Simulation summary

We ran PBEsol on intermetallic ScCo$_{4}$Au (space group F$\bar{4}$3m) and found that its magnetic moment is 5.49 μB/formula unit.
When lanthanum molybdenum oxide (La$_{3}$MoO$_{6}$) (space group P2$_{1}$/m) is calculated with r2SCAN, the total spin moment per formula unit is 0.00 μB.
We ran r2SCAN on Zn$_{2}$AlGe$_{2}$As$_{5}$ (space group C2) and found that its magnetic moment is 0.00 μB per formula unit.
We ran r2SCAN on calcium hafnium oxide (Ca$_{2}$HfO$_{4}$) (space group Pbam) and found that its net magnetic moment is 0.00 μB per formula unit.
We ran r2SCAN on TaNb11Si11B (space group Cm) and found that its net magnetic moment per f.u. is 0.00 Bohr magnetons.
When terbium(III) telluride (Tb$_{2}$Te$_{3}$) (space group Fddd) is calculated with r2SCAN+rVV10 (remark: 4f moments left out), the total spin moment is 0.00 μB/formula unit.
When Mg2Sc2Co (space group I4/mmm) is calculated with PBEsol+SOC (remark: doubtful: the k-mesh, or the interpolation on it, may be too coarse; other calculations of this phase find no net moment), the magnetic moment per formula unit is 0.56 μB.
We ran r2SCAN+U on orthorhombic LuFeO3 (space group Pnma) and found that its magnetic moment is 0.00 μB/formula unit.
When gallium vanadium oxide (GaV$_{3}$O$_{8}$) (space group Cm) is calculated with r2SCAN+U+rVV10 (remark: the magnetic order is undecided), the magnetic moment is 2.00 μB per formula unit.
We ran r2SCAN on Na$_{4}$GeNb$_{2}$TeO$_{12}$ (space group C2) and found that its net moment is 0.00 μB/formula unit.
When intermetallic ScCo$_{2}$Pb (space group Fm$\bar{3}$m) is calculated with LDA (remark: another spin order may be lower), the net magnetic moment is 1.05 μB/formula unit.
When kappa-phase Zr$_{9}$Mo$_{4}$Co is calculated with r2SCAN, the magnetic moment is 0.00 μB per formula unit.
We ran r2SCAN on magnesium zinc antimonide (Mg$_{2}$ZnSb$_{2}$) (space group P3m1) and found that its total magnetic moment is 0.00 μB per formula unit.
We ran r2SCAN+U on magnesium iron scandium oxide (MgFeScO$_{4}$) (space group R3m) and found that its total magnetic moment is 0.00 μB per formula unit.
We ran r2SCAN+rVV10 on Bi(HF2)F4 (space group P-1) and found that its net magnetic moment is 0.00 μB per formula unit.
When FeAg2CuO4 (space group P2/m) is calculated with r2SCAN-L (remark: other calculations of this phase find no net moment), the magnetic moment is 1.89 μB/formula unit.